DFT results

Task: estimate the r2SCAN meta-GGA result for a neutral vacant gallium site (VGa) (site 3 of 5) in monoclinic ordered Ga₀.₈₇₅Al₀.₁₂₅P in Pm, No. 6 (32 atoms per supercell).
Answer: avg. 1NN radial relaxation around the defect (+ outward, − inward) -0.043 angstrom and max. displacement of host atoms 0.067 angstrom

Q: What does r2SCAN meta-GGA give for orthorhombic ZnCd₂S₃ in Imm2, No. 44?
A: The mean Cd Bader volume is 20.3 Å3, the mean Zn Bader volume is 13.6 Å3 and the mean S Bader volume is 28.5 Å3.

Task: estimate the r2SCAN meta-GGA result for orthorhombic Ga₃Cu₅Y₂ in Ibam, No. 72.
Answer: product of resistivity and electron mean free path along the least favourable axis 16.8 ×10⁻¹⁶ Ω m²

Task: estimate the r²SCAN+rVV10 result for a monoclinic ZrSc₃O₆(201̄) slab in P2₁/m, No. 11.
Answer: E_surf 1.65 J m⁻²

Task: estimate the r²SCAN with HSE06 band edges result for N on O's site in Al2O3 in Pbcn (site 8d at 0.15 0.39 0.4).
Answer: transition level ε(-/0) measured from the VBM 2.96 eV and transition level ε(-/0) measured down from the CBM 4.53 eV

Task: estimate the r²SCAN+rVV10 result for monoclinic C₄H₈N₂O in P2₁/c, No. 14.
Answer: elastic constant C11 21.4 GPa, elastic constant C12 8.2 GPa, elastic constant C13 7.3 GPa, elastic constant C22 34.3 GPa, elastic constant C23 19.0 GPa and elastic constant C33 25.9 GPa

Task: estimate the DFT (PBEsol) result for lutetium at the lanthanum position (LuLa) in rhombohedral RuLa₂BaO₆ in R3̄, No. 148 (site fraction 1/8).
Answer: substitutional energy 0.11 eV

Task: estimate the r²SCAN+U shifted to the HSE06 gap result for monoclinic SnCoLi₂O₄ in P2/m, No. 10.
Answer: refractive index in the long-wavelength limit 1.90, high-frequency dielectric constant 3.60, index of refraction n for 589 nm light 1.93, long-wavelength refractive-index anisotropy 0.075, birefringence at 589 nm 0.083 and Abbe no. 37

Task: estimate the r2SCAN meta-GGA result for BiMnPtO5 in Pbam (temperature: 300) (remark: without scattering by spins).
Answer: lattice thermal conductivity along the most conductive direction at 300 K (BTE, r2SCAN) 4.65 W/m-K, κ_L (avg., isotopically pure, 300 K, r2SCAN-BTE) 3.91 W/m-K, lattice thermal conductivity along the a axis at 300 K from the Boltzmann transport equation with r2SCAN 3.15 W/m-K, κ_lat,b (300 K, BTE, r2SCAN) 3.85 W/m-K and c-axis phonon thermal conductivity κ_ph at T = 300 K (Boltzmann transport equation, r²SCAN meta-GGA) 4.65 W/m-K

Q: What does r²SCAN+rVV10 give for monoclinic Cs₃BP₂ in C2/c, No. 15?
A: The root mean square displacement (RMSD) of Cs along the crystallographic a axis at 298 K is 0.189 angstrom, the r.m.s. amplitude of vibration of cesium parallel to the b axis at 298 K is 0.167 angstrom, the 298 K rms displacement ⟨u_c²⟩^(1/2) of cesium atoms is 0.181 angstrom, the root mean square displacement (RMSD) of B along the crystallographic a axis at 298 K is 0.141 angstrom, the r.m.s. amplitude of vibration of boron parallel to the b axis at 298 K is 0.143 angstrom and the 298 K rms displacement ⟨u_c²⟩^(1/2) of boron atoms is 0.139 angstrom.

Q: What does r2SCAN meta-GGA give for rhombohedral ordered InP₀.₂₅Sb₀.₇₅ in R3m, No. 160?
A: The DOS within ~0.2 eV of E_F is 0.038 states/eV per atom.

Q: What does r2SCAN meta-GGA give for orthorhombic Zn₈Pt₂Rh in Immm, No. 71?
A: The principal component of the electric field gradient at the rhodium site is -1.42 ×10²¹ V/m².

Task: estimate the r2SCAN meta-GGA result for rhombohedral PtMnTe in R3m, No. 160 (ε_[11̄00] = -0.5%, uniaxial).
Answer: lattice constant c 10.96 angstrom, mass per unit volume 9.975 g/cm³, mean distance to the closest neighbouring atom 2.722 angstrom, minimum first-shell coordination distance d_min of Pt 2.720 angstrom and longest Pt bond length in the first coordination shell 2.746 angstrom

Q: What does r2SCAN meta-GGA give for orthorhombic In₄PdCa in Cmcm, No. 63?
A: The shear elastic modulus is 27.1 GPa, the modulus of elasticity is 70.9 GPa, the Poisson ratio (ν) is 0.31, the mass per unit volume is 7.10 g/cm³, the incompressibility K is 60.9 GPa and the universal anisotropy index A^U is 0.65.

Q: What does rSCAN give for Cs2NaRhF6 in Fm-3m (+1.5% biaxial strain in the (001) plane)?
A: The calculated band gap is 2.43 eV.

Task: estimate the r2SCAN meta-GGA result for hexagonal PdCaAs in P6̄m2, No. 187.
Answer: shear elastic modulus 31.6 GPa, modulus of elasticity 83.1 GPa, Poisson ratio (ν) 0.31, mass per unit volume 5.78 g/cm³, incompressibility K 64.2 GPa and universal anisotropy index A^U 0.67

Task: estimate the HSE06 hybrid DFT result for tetragonal TiYGe in P4/nmm, No. 129.
Answer: DOS within ~0.4 eV of E_F 0.693 states/eV per atom

Q: What does r2SCAN meta-GGA give for La2Ni3AgSn4 in P-4m2?
A: The DOS at E_F with SOC is 0.50 per eV per atom.

Task: estimate the r2SCAN meta-GGA result for monoclinic BiGdSr₂O₆ in P2₁/c, No. 14 (300 K).
Answer: single-grain lattice thermal conductivity κ_l (a axis, 100 nm grain) 2.3 W/m-K, single-grain lattice thermal conductivity κ_l (b axis, 100 nm grain) 2.2 W/m-K and lattice thermal conductivity along the c axis within a single 100 nm grain 2.2 W/m-K

Task: estimate the r²SCAN+rVV10 result for trigonal Th₂AsI₂ in P3̄m1, No. 164.
Answer: volume per atom 33.9 Å³ per atom

Task: estimate the r²SCAN with HSE06 band edges result for magnesium at the copper position (MgCu) in monoclinic ordered CuInSe₁.₅S₀.₅ in C2, No. 5 (remark: further charges may be stable).
Answer: transition level ε(0/+) measured from the VBM 0.87 eV and transition level ε(0/+) measured down from the CBM 0.01 eV

Task: estimate the r2SCAN meta-GGA result for hexagonal CoHf₃Y₃Te₂ in P6̄2m, No. 189.
Answer: g(E_F) 0.78 per eV per atom

Q: What does r2SCAN meta-GGA give for Ba6Au5Sn in Immm?
A: The unscreened intraband plasma energy is 2.98 eV, the smallest principal value of unscreened ħω_p is 2.63 eV, the lowest-energy plasmon is 8.90 eV, the −Re(ε)/Im(ε) at a wavelength of 633 nm is 0.49, the percentage of solar radiation absorbed by an opaque slab is 47 % and the T_vis of a 10 nm film is 53 %.

Q: What does r2SCAN meta-GGA give for orthorhombic Ga₁₁Sr₃ in Immm, No. 71?
A: The calculated band gap is 0.00 eV.